First-principles data

[SevenNet-l3i5 (machine-learned potential)] NiPdZn10 (space group Imm2): S-wave velocity of the polycrystalline material = 1.494 km s⁻¹, Debye temperature (elastic) = 208.2 K